With r²SCAN+U+rVV10, we obtain for the (110) Cu3O5B surface [P21/c] a surface formation energy of 0.93 J/m2.
With r²SCAN+rVV10, we obtain for the (110) surface of Mg4Se3S [Pmn21] (ending in MgS over MgSe) a surface formation energy of 0.65 J/m2.